| Formula | Space group | Method | Result |
|---|---|---|---|
| tetragonal Cs$_{2}$NaFeClF$_{5}$ | I4mm | GGA-PBEsol | volume of the unit cell (Z = 2) 374.8 Å³; volume per atom 18.74 Å³ |
| delta-tungsten mononitride | P$\bar{6}$m2 | PET-OMAD-S (machine-learned potential) | volume of the unit cell 20.21 Å³; number of atoms in the cell 2 |
| orthorhombic InAl$_{2}$As$_{3}$ | Pmn2$_{1}$ | PET-OMAD-S (machine-learned potential) | volume of the unit cell (12 atoms) 294.4 Å³ |
| InGa2AlAs4 | P3m1 | GFN1-xTB (tight binding) | volume of the unit cell 190.0 Å³; number of atoms in the cell 8 |
| hexagonal Zr$_{2}$HfN | P6$_{3}$/mmc | r²SCAN+D3(BJ)-ATM | volume of the unit cell 141.7 Å³; number of atoms in the cell 8; volume per atom 17.71 Å³ |
| monoclinic BiSc$_{2}$F$_{3}$ | C2/m | r²SCAN+rVV10 | volume of the unit cell 205.2 Å³; number of atoms in the cell 12; volume per atom 17.10 Å³ |
| rhombohedral GeSn$_{2}$N$_{4}$ | R3m | rev-vdW-DF2 | volume of the unit cell (hexagonal axes) 538.1 Å³; number of atoms in the cell 42; volume per atom 12.81 Å³ |
| trigonal BaHfGe$_{3}$O$_{9}$ | P321 | r²SCAN | volume of the unit cell (42 atoms) 620.3 Å³ |
| orthorhombic Ti$_{4}$ZnPd | Cmmm | GGA-PBEsol | volume of the unit cell 187.9 Å³; number of formula units Z 2; volume per atom 15.66 Å³ |
| cubic Mg$_{4}$SeO$_{3}$ | Pm$\bar{3}$m | DFT-LDA | volume of the unit cell 96.94 Å³; number of atoms in the cell 8; volume per atom 12.12 Å³ |
| cubic TiNb$_{3}$ | Fm$\bar{3}$m | OFR2 | volume of the unit cell (16 atoms) 278.5 Å³; volume per atom 17.41 Å³ |
| monoclinic ordered LiGaSe$_{0.5}$S$_{1.5}$ | C2 | WC | volume of the unit cell 333.5 Å³; number of atoms in the cell 16 |
| Cu2InGaTe4 | I-42m | PET-MAD-S 1.6 (machine-learned potential) | volume of the unit cell 460.8 Å³; number of atoms in the cell 16; volume per atom 28.80 Å³ |
| Ti3SiC | Cmcm | DFT-LDA | volume of the unit cell (Z = 4) 258.1 Å³; volume per atom 12.91 Å³ |
| Ga3AlN2P2 | R3m | HSE | volume of the unit cell (hexagonal axes, 24 atoms) 373.4 Å³ |
| orthorhombic As$_{2}$O$_{3}$ (arsenic trioxide) | Pccn | GGA-PBE | volume of the unit cell 344.7 Å³; number of formula units Z 4 |
| monoclinic Hf$_{3}$S$_{2}$Se$_{2}$Te$_{2}$ | C2 | r²SCAN+D3(BJ) | volume of the unit cell 485.1 Å³; number of atoms in the cell 18 |
| orthorhombic Pt$_{5}$Pd$_{4}$ | Immm | r²SCAN | volume of the unit cell (18 atoms) 272.4 Å³ |
| CrSi | P213 | BEEF-vdW | volume of the unit cell (Z = 4) 97.04 Å³ |
| KLaZrTiO6 | I-4 | PET-MAD-S 1.6 (machine-learned potential) | volume of the unit cell 256.5 Å³; number of atoms in the cell 20 |
| orthorhombic RbVO$_{2}$(HPO$_{4}$) | Pbca | r²SCAN | volume of the unit cell 1112 Å³; number of formula units Z 8 |
| rhombohedral BePb$_{2}$Zn$_{2}$Te$_{5}$ | R3m | HSE | volume of the unit cell (hexagonal axes, Z = 3) 999.0 Å³; volume per atom 33.30 Å³ |
| trigonal Ba$_{2}$NBr | P$\bar{3}$m1 | r²SCAN+rVV10 | volume of the unit cell (4 atoms) 112.1 Å³ |
| orthorhombic ordered SrSe$_{0.25}$Te$_{0.75}$ | Cmmm | GGA-PBEsol | volume of the unit cell (16 atoms) 551.3 Å³ |
| tetragonal Mg$_{3}$NbIr$_{4}$ | P4/mmm | BEEF-vdW | volume of the unit cell 124.0 Å³; number of formula units Z 1; volume per atom 15.50 Å³ |
| wurtzite GaAs | P63mc | GGA-PBE | volume of the unit cell 95.91 Å³; number of atoms in the cell 4 |
| trigonal PtS$_{2}$ (platinum disulfide) | P$\bar{3}$m1 | DFT-LDA | volume of the unit cell (Z = 1) 49.74 Å³; volume per atom 16.58 Å³ |
| Tl2PtTiS4 | I4/mcm | GGA-PBE | volume of the unit cell (Z = 4) 793.3 Å³; volume per atom 24.79 Å³ |
| B2 WMo | - | MS2 | volume of the unit cell 31.09 Å³; number of formula units Z 1 |
| orthorhombic Ti$_{5}$Pd | Cmmm | r²SCAN+rVV10 | volume of the unit cell (Z = 2) 197.4 Å³ |
| monoclinic Ba$_{4}$Tl$_{3}$InAs$_{4}$ | Cm | r²SCAN | volume of the unit cell 817.7 Å³; number of formula units Z 2 |
| tetragonal Tl$_{2}$CuMnCl$_{6}$ | I4/m | r²SCAN+U | volume of the unit cell 488.0 Å³; number of formula units Z 2; volume per atom 24.40 Å³ |